According to r²SCAN+rVV10, a neutral Pt vacancy in PtAl4Si in P4/mmm (24-atom cell) has a density of states within about 0.4 eV of the Fermi level of 0.335 states/eV per atom. According to LDA, SnMoO4 in #109 has a density of states within about 0.4 eV of the Fermi level of 0.381 states/eV per atom, a spin polarisation near the Fermi level of 11.72 % and a largest spin moment on one atom of 1.426 μB.